First-principles data

Y2CoGaC in P4/mmm
functional: r²SCAN
cell volume V (Z = 1): 91.70 Å³

Ti3Se2Te4 in P-3m1
functional: r2SCAN+D3(BJ)
cell volume V: 226.2 Å³
number of formula units Z: 1

Ta3CN in R3m
functional: r²SCAN
cell volume V (hexagonal axes, 15 atoms): 187.7 Å³
volume per atom: 12.51 Å³

AgNi2Au2Sn in Imm2
functional: rMS-RPBEl
cell volume V: 195.5 Å³
number of formula units Z: 2

Ta4Cu2N in Fd-3m
functional: r²SCAN
cell volume V (112 atoms): 1566 Å³

PdPtNi2 in P4/mmm
functional: GGA-PBEsol
cell volume V (Z = 1): 50.88 Å³

9R Li
functional: BLYP
cell volume V (hexagonal axes, 9 atoms): 175.7 Å³
volume per atom: 19.53 Å³

La2PtZnIn in P2_1/m
functional: r²SCAN
cell volume V (Z = 2): 260.5 Å³

Ta3W3C2N in P3
functional: SevenNet-l3i5 (machine-learned potential)
cell volume V (9 atoms): 117.8 Å³

Ca2V2O7 in C2/m
functional: MACE-MPA-0 (machine-learned potential)
cell volume V: 340.2 Å³
number of formula units Z: 2
volume per atom: 15.46 Å³

TaSi4C5 in P3m1
functional: PET-OMat-S (machine-learned potential)
cell volume V (10 atoms): 112.5 Å³
volume per atom: 11.25 Å³

Zr4RuBi2 in I4/mcm
functional: r²SCAN
cell volume V (Z = 4): 677.3 Å³

ZnSiO3 ilmenite
functional: r²SCAN
cell volume V (hexagonal axes, 30 atoms): 268.9 Å³

Si3CGe2 in Imm2
functional: GGA-PBE
cell volume V: 209.1 Å³
number of atoms in the cell: 12
volume per atom: 17.42 Å³

InP
functional: Vashishta (force field)
cell volume V (8 atoms): 202.1 Å³
volume per atom: 25.26 Å³

CoCrN2 in P6_3mc
functional: HSE
remark: doubtful: a missing or small moment may come from starting with too little spin, or none
cell volume V (Z = 2): 65.59 Å³
volume per atom: 8.199 Å³

ordered Sr1.5Ca0.5Mg3Ga in R3m
functional: r²SCAN
cell volume V (hexagonal axes): 1003 Å³
number of atoms in the cell: 36

NiSnSb in Pmn2_1
functional: SevenNet-l3i5 (machine-learned potential)
remark: doubtful: it relaxed to a cell whose proportions differ from the given one's by over 8%
cell volume V: 126.4 Å³
number of atoms in the cell: 6

hexagonal diamond Sn in P63/mmc
functional: GFN1-xTB (tight binding)
cell volume V (4 atoms): 138.0 Å³

BaMg(SO4)2 in P-3m1
functional: r²SCAN
cell volume V: 169.4 Å³
number of formula units Z: 1

Th2AgZnSi2 in P-6m2
functional: r2SCAN+rVV10
cell volume V (Z = 1): 129.6 Å³

alpha-Sn2P2O7
functional: GGA-PBEsol
cell volume V: 332.8 Å³
number of atoms in the cell: 22
volume per atom: 15.13 Å³

GaP in P4_2/mnm
functional: DFT-LDA
cell volume V: 169.5 Å³
number of formula units Z: 4

PtThS2 in P3m1
functional: rev-vdW-DF2
cell volume V: 90.76 Å³
number of atoms in the cell: 4

SrCr10O15 in Cmce
functional: r2SCAN+U
cell volume V: 1090 Å³
number of atoms in the cell: 104

KTiVO5 in P2_1/c
functional: r2SCAN+rVV10
cell volume V (Z = 4): 441.9 Å³

YPtZn2 in Pmmn
functional: r²SCAN
cell volume V (Z = 2): 147.9 Å³
volume per atom: 18.49 Å³

ordered Mg0.5Hg0.5S in I-42d
functional: GGA-PBEsol
cell volume V: 381.6 Å³
number of atoms in the cell: 16

NaLiAu in Pnma
functional: r²SCAN
cell volume V: 245.9 Å³
number of atoms in the cell: 12

Nb5Ga in Cmmm
functional: r²SCAN
cell volume V (12 atoms): 209.8 Å³

Ti2NbSe6 in R-3
functional: rVV10
cell volume V (hexagonal axes, Z = 3): 609.3 Å³

MgSiO3 in Cm
functional: GGA-PBE
cell volume V (20 atoms): 213.7 Å³